DFT results

compound & symmetry & system & observed & theory & result \\
\hline
Co3PtAl2 & Cm & - & - & PBEsol+DMFT & γ 34.008 mJ/(mol K²) \\
In$_{3}$Y$_{2}$La$_{2}$ & Cmmm & - & - & DFT (r2SCAN) & energy above the convex hull 126 meV atom⁻¹; crystal binding energy relative to isolated atoms 3.82 eV/atom; total density of states (TDOS) at E$_{F}$ 0.59 per eV per atom; band value of the electronic specific heat coefficient 9.66 mJ/(mol K²); calculated density 6.36 g/cm³ \\
CuPd$_{14}$Mn & P4/mmm & - & - & DFT (r2SCAN) & energy above the convex hull 2 meV atom⁻¹; crystal binding energy relative to isolated atoms 4.15 eV/atom; total density of states (TDOS) at E$_{F}$ 1.04 per eV per atom; band value of the electronic specific heat coefficient 39.0 mJ/(mol K²); calculated density 11.33 g/cm³ \\
InSc$_{2}$Y$_{2}$N$_{5}$ & Immm & - & - & DFT-PBEsol & softest optical mode frequency at q = 0 (negative if unstable) 84.93 1/cm; direction-averaged CLTE at 300 K 9.757 ppm/K; average Grüneisen parameter at 300 K 2.029; isobaric heat capacity C$_{p}$ at T = 300 K 207.3 J/(mol K); third-law entropy at 298.15 K 207.5 J/(mol K) \\
Ti$_{2}$SiWC$_{4}$ & P3m1 & - & - & PBEsol+DMFT & γ 10.464 mJ/(mol K²) \\
Ga$_{3}$CuTi$_{2}$ & Cm & - & - & DFT (r2SCAN) & energy above the convex hull 27 meV atom⁻¹; crystal binding energy relative to isolated atoms 4.04 eV/atom; total density of states (TDOS) at E$_{F}$ 0.34 per eV per atom; band value of the electronic specific heat coefficient 4.80 mJ/(mol K²); calculated density 6.86 g/cm³ \\
AgPtO2 & P2/m & - & - & DFT (r2SCAN) & vibrational contribution to the entropy at 50 K 17.2 J/(mol K); vibrational contribution to the entropy at 100 K 40.0 J/(mol K); vibrational contribution to the entropy at 200 K 76.4 J/(mol K); vibrational contribution to the entropy at 298 K 105.2 J/(mol K); vibrational contribution to the entropy at 600 K 166.0 J/(mol K); vibrational contribution to the entropy at 1000 K 214.8 J/(mol K) \\
Pt$_{3}$Se$_{2}$ & R32 & - & - & DFT (r2SCAN) & energy above the convex hull 242 meV atom⁻¹; crystal binding energy relative to isolated atoms 4.51 eV/atom; total density of states (TDOS) at E$_{F}$ 0.42 per eV per atom; band value of the electronic specific heat coefficient 4.95 mJ/(mol K²); calculated density 13.11 g/cm³; ΔE$_{f}$ with SOC -0.053 eV/atom \\
Ba2Sr3Si7 & P-62m & - & - & DFT (r2SCAN) & energy above the convex hull 4 meV atom⁻¹; crystal binding energy relative to isolated atoms 4.01 eV/atom; total density of states (TDOS) at E$_{F}$ 0.23 per eV per atom; band value of the electronic specific heat coefficient 6.6 mJ/(mol K²); calculated density 3.82 g/cm³ \\
Hf$_{3}$CrTe$_{8}$ & R$\bar{3}$m & - & - & r²SCAN+rVV10 & energy above the convex hull 26 meV atom⁻¹; crystal binding energy relative to isolated atoms 4.46 eV/atom; total density of states (TDOS) at E$_{F}$ 0.23 per eV per atom; band value of the electronic specific heat coefficient 6.6 mJ/(mol K²); calculated density 7.30 g/cm³; ΔE$_{f}$ with SOC -0.810 eV/atom \\
Pb$_{2}$K$_{6}$O$_{5}$ & P$\bar{1}$ & - & - & DFT (r2SCAN) & vibrational contribution to the entropy at 50 K 61 J/(mol K); vibrational contribution to the entropy at 100 K 162 J/(mol K); vibrational contribution to the entropy at 200 K 324 J/(mol K); vibrational contribution to the entropy at 298 K 437 J/(mol K); vibrational contribution to the entropy at 600 K 653 J/(mol K); vibrational contribution to the entropy at 1000 K 815 J/(mol K) \\
GaPtMg$_{2}$La & I4mm & - & - & DFT (r2SCAN) & energy above the convex hull 63 meV atom⁻¹; crystal binding energy relative to isolated atoms 3.89 eV/atom; total density of states (TDOS) at E$_{F}$ 0.62 per eV per atom; band value of the electronic specific heat coefficient 7.35 mJ/(mol K²); calculated density 6.78 g/cm³; ΔE$_{f}$ with SOC -0.709 eV/atom \\
KCs$_{2}$As & P6$_{3}$/mmc & - & - & r²SCAN+rVV10 & vibrational contribution to the entropy at 50 K 57.6 J/(mol K); vibrational contribution to the entropy at 100 K 114.4 J/(mol K); vibrational contribution to the entropy at 200 K 179.6 J/(mol K); vibrational contribution to the entropy at 298 K 218.8 J/(mol K); vibrational contribution to the entropy at 600 K 288.4 J/(mol K); vibrational contribution to the entropy at 1000 K 339.2 J/(mol K) \\
Hf5Mn4In & P4/mmm & - & - & DFT (r2SCAN) & energy above the convex hull 125 meV atom⁻¹; crystal binding energy relative to isolated atoms 4.78 eV/atom; total density of states (TDOS) at E$_{F}$ 0.67 per eV per atom; band value of the electronic specific heat coefficient 15.9 mJ/(mol K²); calculated density 11.45 g/cm³; ΔE$_{f}$ with SOC -0.075 eV/atom \\
MgCa$_{8}$Sr$_{2}$ & C2/m & - & - & DFT (r2SCAN) & energy above the convex hull 46 meV atom⁻¹; crystal binding energy relative to isolated atoms 1.97 eV/atom; total density of states (TDOS) at E$_{F}$ 0.87 per eV per atom; band value of the electronic specific heat coefficient 22.4 mJ/(mol K²); calculated density 1.82 g/cm³ \\
CdSeO$_{4}$ & Pmn2$_{1}$ & - & CdSeO4 (phase not stated): standard entropy = 164.4 J/(mol K) (single crystal, 298 K) & DFT (r2SCAN) & vibrational contribution to the entropy at 50 K 17.4 J/(mol K); vibrational contribution to the entropy at 100 K 47.4 J/(mol K); vibrational contribution to the entropy at 200 K 100.2 J/(mol K); vibrational contribution to the entropy at 298 K 141.0 J/(mol K); vibrational contribution to the entropy at 600 K 228.6 J/(mol K); vibrational contribution to the entropy at 1000 K 300.6 J/(mol K) \\
elpasolite FeNaK$_{2}$F$_{6}$ & - & - & - & r²SCAN, quasi-harmonic to first order, at constant pressure, with the electrons' part, if any & r2SCAN isobaric heat capacity at 300 K 230 J/(mol K) \\
Rh$_{2}$CaSiP & I4mm & - & - & DFT (r2SCAN) & energy above the convex hull 0.0 meV atom⁻¹; crystal binding energy relative to isolated atoms 5.29 eV/atom; total density of states (TDOS) at E$_{F}$ 0.54 per eV per atom; band value of the electronic specific heat coefficient 6.40 mJ/(mol K²); calculated density 6.30 g/cm³ \\
zircon VDyO$_{4}$ & - & - & - & r²SCAN, harmonic, at constant volume & harmonic heat capacity C$_{V}$ at 298 K (r2SCAN) 111.0 J/(mol K) \\
Ga$_{6}$Ni$_{10}$B & P$\bar{3}$1m & - & - & DFT (r2SCAN) & energy above the convex hull 57 meV atom⁻¹; crystal binding energy relative to isolated atoms 4.41 eV/atom; total density of states (TDOS) at E$_{F}$ 0.38 per eV per atom; band value of the electronic specific heat coefficient 15.1 mJ/(mol K²); calculated density 8.64 g/cm³ \\
Sn$_{3}$Ni$_{12}$Ta & P4/mmm & - & - & DFT (r2SCAN) & energy above the convex hull 0.0 meV atom⁻¹; crystal binding energy relative to isolated atoms 4.79 eV/atom; total density of states (TDOS) at E$_{F}$ 0.22 per eV per atom; band value of the electronic specific heat coefficient 8.3 mJ/(mol K²); calculated density 10.39 g/cm³; ΔE$_{f}$ with SOC -0.194 eV/atom \\
TiCrP & P-62m & +0.8% biaxial strain in the (0001) plane & - & PBEsol+DMFT & γ 4.971 mJ/(mol K²) \\
WMoBC$_{2}$ & Imm2 & (1,1) superlattice & - & PBEsol+DMFT & γ 5.665 mJ/(mol K²) \\
CoS & F$\bar{4}$3m & - & - & PBEsol+DMFT & γ 8.666 mJ/(mol K²) \\